Computed values

Q: What does DFT-PBEsol give for Pt3Si (Pm-3m)?
A: The cell volume (Z = 1) is 57.72 Å³.

Q: What does vdW-DF3-opt2 give for In3W4Se11 (P321)?
A: The cell volume (36 atoms) is 855.4 Å³.

Q: What does DFT-PBE give for Mn3PdN (P-4m2)?
A: The volume of the conventional unit cell is 60.69 Å³, the number of formula units Z is 1 and the volume per atom is 12.14 Å³.

Q: What does PW91 give for TaW5 (P2/m)?
A: The cell volume V is 98.75 Å³ and the number of atoms in the cell is 6.

Task: estimate the r²SCAN+D4 result for AuS2I (Pnnm).
Answer: unit cell volume (8 atoms) 220.3 Å³

Task: estimate the SevenNet-0 (machine-learned potential) result for LaLu3Se4F4 (Imm2).
Answer: volume of the unit cell (24 atoms) 444.2 Å³

Task: estimate the MACE-MPA-0 (machine-learned potential) result for rocksalt titanium carbide.
Answer: volume of the unit cell 81.32 Å³ and number of formula units Z 4

Task: estimate the BLYP result for parawollastonite-type cadmium metasilicate.
Answer: unit cell volume (60 atoms) 818.4 Å³

Q: What does DFT-PBE give for Sr3CuZnSb3 (R3)?
A: The volume of the unit cell (hexagonal axes, 24 atoms) is 735.6 Å³.

Q: What does DFT-r2SCAN give for In4CN2O (I-42m)?
A: The cell volume (Z = 2) is 256.1 Å³.

Task: estimate the SCAN result for MgYNiCu (F-43m).
Answer: unit cell volume (Z = 4) 274.7 Å³ and volume per atom 17.17 Å³

Q: What does DFT-r2SCAN give for Ag3GaS3 (P2_1/c)?
A: The unit cell volume is 576.2 Å³ and the number of atoms in the cell is 28.

Q: What does SevenNet-0 (machine-learned potential) give for V2InN (P6_3/mmc)?
A: The unit cell volume (Z = 2) is 108.1 Å³.

Q: What does DFT-r2SCAN give for ZnInPS (R3m)?
A: The cell volume V (hexagonal axes, 12 atoms) is 275.3 Å³ and the volume per atom is 22.94 Å³.

Task: estimate the DFT (LDA) result for fluorite hafnium oxide.
Answer: conventional cell volume (12 atoms) 123.9 Å³ and volume per atom 10.32 Å³

Task: estimate the DFT-r2SCAN result for Mg6AgSb (Amm2).
Answer: unit cell volume 349.8 Å³, number of formula units Z 2 and volume per atom 21.86 Å³

Task: estimate the DFT-r2SCAN result for Nb5SeS (I4mm).
Answer: cell volume V 257.9 Å³, number of formula units Z 2 and volume per atom 18.42 Å³

Task: estimate the DFT-PBEsol result for Al2AsN (F-43m).
Answer: unit cell volume (Z = 16) 1043 Å³

Q: What does DFT-PBEsol give for Ti8Co5Ir3 (I4/mmm)?
A: The unit-cell volume is 434.8 Å³, the number of formula units Z is 2 and the volume per atom is 13.59 Å³.

Task: estimate the PBE+D3(BJ) result for Hf4S3Se5 (Cm).
Answer: cell volume 560.3 Å³ and number of formula units Z 2

Q: What does r²SCAN+U+rVV10 give for Sr3Co2O5Br2 (Cmce)?
A: The unit cell volume (Z = 4) is 790.1 Å³ and the volume per atom is 16.46 Å³.

Q: What does r²SCAN+U give for trirutile nickel tantalate?
A: The unit-cell volume (18 atoms) is 203.9 Å³.

Q: What does DFT-r2SCAN give for NaPd2 (Fd-3m)?
A: The volume of the conventional unit cell (24 atoms) is 424.8 Å³.

Q: What does DFT-HSE06 give for Y2AgC (R-3m)?
A: The volume of the unit cell (hexagonal axes) is 255.3 Å³ and the number of formula units Z is 3.

Q: What does DFT-r2SCAN give for Na6(CO3)2S (P-1)?
A: The volume of the conventional unit cell (15 atoms) is 223.7 Å³.

Task: estimate the rev-vdW-DF2 result for 4H-tin disulfide (P6_3mc).
Answer: unit cell volume (Z = 2) 139.4 Å³

Q: What does PET-OMAD-S (machine-learned potential) give for SrHOBr (P6_3mc)?
A: The unit-cell volume (8 atoms) is 156.3 Å³.

Task: estimate the DFT-PBEsol result for Pb2SSe (P3m1).
Answer: cell volume V 133.0 Å³ and number of formula units Z 1

Q: What does MACE-MPA-0 (machine-learned potential) give for lanthanum tantalate (P-4m2)?
A: The cell volume (Z = 1) is 75.77 Å³.

Q: What does r²SCAN+rVV10 give for Cs5NbS4F2 (Amm2)?
A: The unit-cell volume is 856.8 Å³ and the number of formula units Z is 2.

Task: estimate the DFT (LDA) result for LaGeSn (I-4m2).
Answer: conventional cell volume (12 atoms) 309.2 Å³

Task: estimate the DFT-r2SCAN result for La2BiV3O12 (C2/c).
Answer: volume of the unit cell (72 atoms) 953.3 Å³ and volume per atom 13.24 Å³